PET-OMAD-S (machine-learned potential) run on In2AlPAs2 in I-4m2, tetragonal finished: lowest optical phonon at the zone centre (negative if imaginary) = 57.57 cm⁻¹
SevenNet-0 (machine-learned potential) run on CoNiGeSi in P4mm, tetragonal finished: lowest optical phonon at the zone centre (negative if imaginary) = 132.7 cm⁻¹
MEAM (force field) run on FePd in R-3m finished: lowest optical phonon at the zone centre (negative if imaginary) = 90.82 cm⁻¹
PBEsol run on rock-salt sodium fluoride in Fm-3m, cubic, -2% [110] uniaxial strain finished: lowest optical phonon at the zone centre (negative if imaginary) = 240.8 cm⁻¹
PBEsol run on wurtzite zinc(II) oxide in P6_3mc, hexagonal finished: lowest optical phonon at the zone centre (negative if imaginary) = 94.79 cm⁻¹, mean lattice thermal conductivity at 300 K = 46.47 W/(m K), lattice thermal conductivity across the c axis at 300 K = 44.13 W/(m K), lattice thermal conductivity along the c axis at 300 K = 51.15 W/(m K), mean lattice thermal conductivity at 300 K with a single isotope of each element = 51.67 W/(m K) [expt.: thermal conductivity 0.54 W/(cm K) (wurtzite, approximate value), thermal conductivity 60 W/(m K) (wurtzite, in the basal plane), thermal conductivity 54 W/(m K) (single crystal, along c, 300 K)]
PBEsol run on zinc-blende cadmium telluride in F-43m, cubic, (001) biaxial strain, ε = +1% finished: lowest optical phonon at the zone centre (negative if imaginary) = 139.0 cm⁻¹, mean lattice thermal conductivity at 300 K = 6.442 W/(m K), lattice thermal conductivity across the c axis at 300 K = 6.442 W/(m K), lattice thermal conductivity along the c axis at 300 K = 6.441 W/(m K), mean lattice thermal conductivity at 300 K with a single isotope of each element = 6.592 W/(m K) [expt.: unstrained CdTe (F-43m): thermal conductivity 6.3 W/(m K); unstrained CdTe (cubic, F-43m): thermal conductivity 6.3 W/(m K) (300 K); unstrained CdTe (zincblende, F-43m): thermal conductivity 0.06 W/(cm K), or 6 W/(m K)]
r2SCAN run on Nb3TaN4 in P-6m2, hexagonal finished: lowest optical phonon at the zone centre (negative if imaginary) = 110.9 cm⁻¹
PBEsol run on rutile stannic oxide, (001) biaxial strain, ε = -0.75% finished: lowest optical phonon at the zone centre (negative if imaginary) = 88.04 cm⁻¹, mean lattice thermal conductivity at 300 K = 36.60 W/(m K), lattice thermal conductivity across the c axis at 300 K = 31.51 W/(m K), lattice thermal conductivity along the c axis at 300 K = 46.79 W/(m K), mean lattice thermal conductivity at 300 K with a single isotope of each element = 38.44 W/(m K) [expt.: unstrained SnO2 (P42/mnm): thermal conductivity 0.29 W/(cm K); unstrained SnO2 (rutile, P42/mnm): thermal conductivity 55 W/(m K) (in the basal plane); unstrained SnO2 (tetragonal, P42/mnm): thermal conductivity 51.4 W/(m K) (single crystal, along c, 298 K, laser flash)]
LDA run on α-magnesium metal, at a pressure of 0.5 GPa finished: lowest optical phonon at the zone centre (negative if imaginary) = 133.0 cm⁻¹
MACE-MPA-0 (machine-learned potential) run on Al2GaN3 in Immm, orthorhombic, cell parameters taken from Sc2GaN3 finished: lowest optical phonon at the zone centre (negative if imaginary) = -257.0 cm⁻¹
WC run on MgTiO3 in Pm-3m finished: lowest optical phonon at the zone centre (negative if imaginary) = -247.7 cm⁻¹
PET-OMat-S (machine-learned potential) run on ScInSe2Te, isolated sheet finished: lowest optical phonon at the zone centre (negative if imaginary) = -35.92 cm⁻¹
MACE-MPA-0 (machine-learned potential) run on BaIn2SbP in P6_3mc, hexagonal finished: lowest optical phonon at the zone centre (negative if imaginary) = 27.50 cm⁻¹
r2SCAN run on anti-CdI2-type tantalum hemicarbide, (0001) biaxial strain, ε = -2.4% finished: lowest optical phonon at the zone centre (negative if imaginary) = 126.5 cm⁻¹, resistivity from phonons at 300 K (in the basal plane) = 14.16 μΩ cm, resistivity from phonons at 300 K (along c) = 12.80 μΩ cm, electron-phonon coupling constant λ = 0.197, electrons' mean free path at 300 K = 18.03 nm [expt.: unstrained Ta2C (P-3m1): resistivity 49 μΩ cm (293 K)]
PBEsol run on Zn3S2Se in I-4m2, tetragonal finished: lowest optical phonon at the zone centre (negative if imaginary) = 70.95 cm⁻¹
PET-OMat-S (machine-learned potential) run on Li2O (lithia) in Fm-3m, cubic, shear strain of +2.25% between the [001] and [110] directions finished: lowest optical phonon at the zone centre (negative if imaginary) = 418.6 cm⁻¹, mean lattice thermal conductivity at 300 K = 19.59 W/(m K), mean lattice thermal conductivity at 300 K with a single isotope of each element = 20.22 W/(m K)
SevenNet-l3i5 (machine-learned potential) run on SbAuPdSn in P3m1 finished: lowest optical phonon at the zone centre (negative if imaginary) = 39.14 cm⁻¹
PBEsol run on C15 TaV2, uniaxially strained by +2% along [001], zero transverse strain finished: lowest optical phonon at the zone centre (negative if imaginary) = 147.7 cm⁻¹
r2SCAN run on Pb2CGe in P-4m2, tetragonal finished: lowest optical phonon at the zone centre (negative if imaginary) = 46.62 cm⁻¹
PBEsol run on L11 PtCu in R-3m, rhombohedral finished: lowest optical phonon at the zone centre (negative if imaginary) = 116.4 cm⁻¹, resistivity from phonons at 300 K (in the basal plane) = 2.710 μΩ cm, resistivity from phonons at 300 K (along c) = 4.879 μΩ cm, electron-phonon coupling constant λ = 0.143, electrons' mean free path at 300 K = 28.50 nm
PBE+D3(BJ) run on 2H-tin(IV) sulfide in P-3m1, trigonal, at a pressure of 6 GPa finished: lowest optical phonon at the zone centre (negative if imaginary) = 219.9 cm⁻¹
PBE run on PdAuSn in I4/mmm, tetragonal finished: lowest optical phonon at the zone centre (negative if imaginary) = 49.46 cm⁻¹
PBEsol run on dolomite-type CdMgC2O6 in R-3 finished: lowest optical phonon at the zone centre (negative if imaginary) = 132.2 cm⁻¹, mean lattice thermal conductivity at 300 K = 5.768 W/(m K), lattice thermal conductivity across the c axis at 300 K = 6.106 W/(m K), lattice thermal conductivity along the c axis at 300 K = 5.091 W/(m K), mean lattice thermal conductivity at 300 K with a single isotope of each element = 5.834 W/(m K)
PET-OMAD-S+D3(BJ) (machine-learned potential) run on Al2TeSe in R3m, rhombohedral finished: lowest optical phonon at the zone centre (negative if imaginary) = 21.59 cm⁻¹